| crystal | space group | case | method | Np Mössbauer isomer shift with respect to NpAl2 [mm/s] |
|---|---|---|---|---|
| KNpO2(CO3) | P63/mmc | 237Np Mössbauer resonance | r²SCAN | -17 |
| Cs2NpI5Br | I4mm | 237Np Mössbauer resonance | r²SCAN | 1 |
| Rb2GaNpS5 | Cmc21 | 237Np Mössbauer resonance | r2SCAN+rVV10 | -19 |
| InNpCl5 | C2/c | 237Np Mössbauer resonance | r²SCAN | -2 |
| Rb2HgNpBr6 | R3 | 237Np Mössbauer resonance | r²SCAN | -1 |
| BaHgNpBr6 | P312 | 237Np Mössbauer resonance | r2SCAN+rVV10 | 0.00 |